formula, symmetry, system, method, remark, result, observed
L12 TiPt3, Pm-3m, -2% uniaxial strain along [111], GGA-PBEsol, -, D(E) averaged from about 0.2 eV below to about 0.2 eV above EF 0.432 states/eV per atom; mean Fermi speed 2.555 10⁵ m/s; elastic strain energy 7.528 meV atom⁻¹; axial stress under uniaxial loading (tensile positive) -8.192 GPa, -
MgHfZrAg, P4mm, -, HSE, -, D(E) averaged from about 0.2 eV below to about 0.2 eV above EF 0.235 states/eV per atom; mean Fermi speed 6.798 10⁵ m/s, -
HfTi2Cu, #123, -, WC, -, D(E) averaged from about 0.2 eV below to about 0.2 eV above EF 0.988 states/eV per atom; mean Fermi speed 2.177 10⁵ m/s, -
BaMg2LaMn, P4/mmm, -, PBEsol+SOC, -, D(E) averaged from about 0.2 eV below to about 0.2 eV above EF 1.042 states/eV per atom; maximum site-projected spin moment 1.738 μB; maximum on-site orbital magnetic moment (absolute value) 0.058 μB, -
TaW7, C2/m, "+1.6% uniaxial strain along [100], other dimensions held", r²SCAN, -, D(E) averaged from about 0.2 eV below to about 0.2 eV above EF 0.352 states/eV per atom; elastic strain energy 6.085 meV atom⁻¹; axial stress under uniaxial loading (tensile positive) 7.391 GPa, -
Zr4AsSe5, C2/m, +2.4% biaxial strain in the (001) plane, r²SCAN, -, D(E) averaged from about 0.2 eV below to about 0.2 eV above EF 0.414 states/eV per atom; elastic strain energy 12.51 meV atom⁻¹; average in-plane stress (tensile positive) 3.389 GPa, -
V2MoTe6, C2/m, -0.75% uniaxial strain along [010], SOGGA, doubtful, D(E) averaged from about 0.2 eV below to about 0.2 eV above EF 0.435 states/eV per atom, -
LaMnIn5, #123, +1% biaxial strain parallel to (100), AM05, -, D(E) averaged from about 0.2 eV below to about 0.2 eV above EF 0.637 states/eV per atom; spin polarisation near the Fermi level -28.96 %; maximum site-projected spin moment 2.975 μB, -
NbRu, #59, -, vdW-DF2, -, D(E) averaged from about 0.2 eV below to about 0.2 eV above EF 1.319 states/eV per atom; mean Fermi speed 3.627 10⁵ m/s, -
Ti2NbMoC4, #166, "(11-20) surface plane, t_film = 6.1 Å", DFT-LDA, -, D(E) averaged from about 0.2 eV below to about 0.2 eV above EF 0.543 states/eV per atom, -
CaLiScIn, F-43m, -, HSE12s+SOC, -, D(E) averaged from about 0.2 eV below to about 0.2 eV above EF 0.552 states/eV per atom; mean Fermi speed 4.085 10⁵ m/s, -
Zn2Ni3As, #166, -, r²SCAN, "doubtful: the average over energy may be far from the value at the Fermi level itself, and can even change the other way", D(E) averaged from about 0.2 eV below to about 0.2 eV above EF 0.537 states/eV per atom, -
La2Cu2AlGa5, Amm2, "+2.4% uniaxial strain along [001], other dimensions held", r2SCAN+D3(BJ)-ATM, -, D(E) averaged from about 0.2 eV below to about 0.2 eV above EF 0.320 states/eV per atom; elastic strain energy 4.957 meV atom⁻¹; axial stress under uniaxial loading (tensile positive) 3.268 GPa, -
Zr2CN, #59, using the Nb2CN cell parameters, GGA-PBEsol, -, D(E) averaged from about 0.2 eV below to about 0.2 eV above EF 0.193 states/eV per atom, -
L12 FePd3, -, at a pressure of 5 GPa, WC, -, D(E) averaged from about 0.2 eV below to about 0.2 eV above EF 0.722 states/eV per atom; spin polarisation near the Fermi level -43.80 %; maximum site-projected spin moment 3.356 μB, "FePd3 (Cu3Au type, Pm-3m) at ambient pressure: ordered moment 2.72 μB (for Fe, ordered state)"
Zr3Bi2, #166, -, GGA-PBEsol, -, D(E) averaged from about 0.2 eV below to about 0.2 eV above EF 0.703 states/eV per atom; VRH shear modulus G 15.56 GPa; Hill-averaged Young's modulus 43.83 GPa; elastic tensor component C11 116.5 GPa; elastic tensor component C12 70.92 GPa; elastic tensor component C13 54.90 GPa, -
Y2NiZn, P4/mmm, -, HSE, -, D(E) averaged from about 0.2 eV below to about 0.2 eV above EF 0.454 states/eV per atom, -
TiV3, #63, "(001) surface plane, t_film = 8.4 Å", HSEsol, -, D(E) averaged from about 0.2 eV below to about 0.2 eV above EF 0.885 states/eV per atom, -
Ta2WGe2, P4/mbm, -3% biaxial strain in the (001) plane, HSE, -, D(E) averaged from about 0.2 eV below to about 0.2 eV above EF 0.408 states/eV per atom, -
Sc2VAlN, #123, -, HSE, -, D(E) averaged from about 0.2 eV below to about 0.2 eV above EF 0.321 states/eV per atom; spin polarisation near the Fermi level -14.04 %; maximum site-projected spin moment 1.668 μB, -
Y2ScAl6, #191, -, HSE, -, D(E) averaged from about 0.2 eV below to about 0.2 eV above EF 0.306 states/eV per atom, -
LaPtGe2Si, #107, using the LaNiGe2Si cell parameters, GGA-PBEsol, -, D(E) averaged from about 0.2 eV below to about 0.2 eV above EF 0.273 states/eV per atom; ħω_p (directional average) 4.691 eV; Drude ħω_p (ab-plane component) 5.370 eV; c-axis Drude plasma frequency 2.892 eV; direction-averaged ρλ 17.63 10⁻¹⁶ Ω m²; resistivity–mean free path product in the basal plane 13.91 10⁻¹⁶ Ω m², -
Sc2Bi2TeSe, #99, -, r2SCAN+rVV10, -, D(E) averaged from about 0.2 eV below to about 0.2 eV above EF 0.125 states/eV per atom, -
LuRu2, #227, -, rMS-RPBEl, -, D(E) averaged from about 0.2 eV below to about 0.2 eV above EF 1.114 states/eV per atom, -